[LAK] NaYbS2 in #166: unit cell volume (hexagonal axes, Z = 3) = 263.8 Å³
[r2SCAN] La3CePt16In4 in #215: unit cell volume = 453.0 Å³, number of atoms in the cell = 24
[rVV10] C3H20N4S10 in #42: unit cell volume (Z = 4) = 2035 Å³, volume per atom = 13.75 Å³
[rev-vdW-DF2] SrAg2Ge2 in #139: unit cell volume = 221.4 Å³, number of atoms in the cell = 10
[BEEF-vdW] MoCu2 in #139: unit cell volume = 80.80 Å³, number of formula units Z = 2, volume per atom = 13.47 Å³
[r2SCAN] KCo2Se2 in #139: unit cell volume = 208.3 Å³, number of atoms in the cell = 10
[r2SCAN] Nd2PdO4 in #64: unit cell volume (28 atoms) = 405.2 Å³
[MACE-MPA-0 (machine-learned potential)] Li2ScYS4 in C2/m: unit cell volume = 308.3 Å³, number of formula units Z = 2
[PBEsol] FeSnF6 in R-3: unit cell volume (hexagonal axes, Z = 3) = 341.9 Å³, volume per atom = 14.24 Å³
[PBE] Cs3As in #185: unit cell volume (24 atoms) = 1211 Å³
[PET-OMat-S (machine-learned potential)] NiAl in #187: unit cell volume = 25.01 Å³, number of formula units Z = 1, volume per atom = 12.50 Å³
[PBE] ordered Mg0.25Zn0.75Se in #156: unit cell volume (8 atoms) = 194.6 Å³
[r2SCAN] ScZr2NbAu2 in #123: unit cell volume = 119.0 Å³, number of formula units Z = 1
[r2SCAN] Mo5Si2 in I-4m2: unit cell volume (Z = 20) = 2023 Å³, volume per atom = 14.45 Å³
[r2SCAN] Na4MoO5 in #2: unit cell volume (20 atoms) = 237.8 Å³
[PET-OMat-S (machine-learned potential)] PtCoNi6 in #166: unit cell volume (hexagonal axes, Z = 3) = 277.7 Å³
[PET-OMat-S (machine-learned potential)] SrZnSi in #194: unit cell volume = 145.6 Å³, number of atoms in the cell = 6, volume per atom = 24.26 Å³
[PBEsol] Mo7Tc2Pb in #129: unit cell volume = 326.2 Å³, number of atoms in the cell = 20
[rigid-ion Morse (force field)] GeSiO4 in Pmn21: unit cell volume = 106.4 Å³, number of atoms in the cell = 12
[HSE06] Zn3Ni36RhO40 in #2: unit cell volume (80 atoms) = 736.0 Å³
[PET-OMAD-S (machine-learned potential)] HfV2Ta6C6 in Immm: unit cell volume (Z = 2) = 370.4 Å³
[r2SCAN] La3Rh2NiSn3 in #189: unit cell volume = 203.8 Å³, number of formula units Z = 1
[r2SCAN] D022 NbAl3 in I4/mmm: unit cell volume = 126.1 Å³, number of atoms in the cell = 8
[PBEsol] YSeF in #62: unit cell volume (12 atoms) = 256.7 Å³